DFT results

| Compound | Symmetry | Theory | Result |
|---|---|---|---|
| orthorhombic intermetallic CaAu2 | Imma, No. 74 | DFT-PBE | volume of the conventional unit cell 276.2 Å³; number of formula units Z 4; volume per atom 23.02 Å³ |
| CaAu4Ga4 | P42/nmc | DFT-r2SCAN | volume of the conventional unit cell (Z = 2) 353.3 Å³; volume per atom 19.63 Å³ |
| VCrIr6 | P4/mmm | DFT-PBEsol | volume of the conventional unit cell (Z = 1) 108.7 Å³ |
| LuInGa2O6 | P-3m1 | MACE-MPA-0 (machine-learned potential) | volume of the conventional unit cell 120.5 Å³; number of formula units Z 1 |
| monoclinic Ba3MoO6 (barium molybdenum oxide) | C2/m, No. 12 | DFT-r2SCAN | volume of the conventional unit cell 337.5 Å³; number of atoms in the cell 20 |
| trigonal InGaN2 (indium gallium nitride) | P3m1, No. 156 | DFT-PBEsol | volume of the conventional unit cell (4 atoms) 53.59 Å³ |
| hexagonal YTiGe3 (yttrium titanium germanide) | P6_3/mmc, No. 194 | optB86b-vdW | volume of the conventional unit cell 191.4 Å³; number of formula units Z 2 |
| CaIn3Zn | I4mm | AM05 | volume of the conventional unit cell (Z = 2) 243.1 Å³ |
| rhombohedral intermetallic Au2AgSn | R3m, No. 160 | SevenNet-0 (machine-learned potential) | volume of the conventional unit cell (hexagonal axes, Z = 3) 263.7 Å³ |
| Sr2Mg2ZnCu3Si4 | Cm | PET-OMat-S (machine-learned potential) | volume of the conventional unit cell 453.2 Å³; number of formula units Z 2 |
| tetragonal intermetallic Sr5CaMg4 | P4/mmm, No. 123 | DFT-r2SCAN | volume of the conventional unit cell 394.3 Å³; number of atoms in the cell 10; volume per atom 39.43 Å³ |
| AuIn3Sb2Te2 | P-4m2 | DFT-PBEsol | volume of the conventional unit cell 269.5 Å³; number of atoms in the cell 8 |
| tetragonal VLaO4 | - | DFT-r2SCAN | volume of the conventional unit cell 364.7 Å³; number of atoms in the cell 24 |
| trigonal In2GaN3 (indium gallium nitride) | P-3m1, No. 164 | BLYP | volume of the conventional unit cell 75.06 Å³; number of formula units Z 1; volume per atom 12.51 Å³ |
| FeNi2Zn | I4/mmm | DFT-r2SCAN | volume of the conventional unit cell 91.52 Å³; number of formula units Z 2 |
| orthorhombic In2ZnTe2Se2 | Fmm2, No. 42 | DFT-PBEsol | volume of the conventional unit cell (28 atoms) 836.7 Å³; volume per atom 29.88 Å³ |